monoclinic BaAlTaO<sub>5</sub> (space group #15), hole carriers by r2SCAN + spin-orbit coupling → thermoelectric power at 900 K and a carrier density of 1e+18 cm⁻³ 820 uV/K, thermoelectric power at 900 K and a carrier density of 1e+19 cm⁻³ 622 uV/K, thermoelectric power at 900 K and a carrier density of 1e+20 cm⁻³ 424 uV/K, thermoelectric power at 900 K and a carrier density of 1e+21 cm⁻³ 226 uV/K
hexagonal LaNi<sub>3</sub>Pd<sub>2</sub> (space group #191) by r²SCAN → incompressibility 137 GPa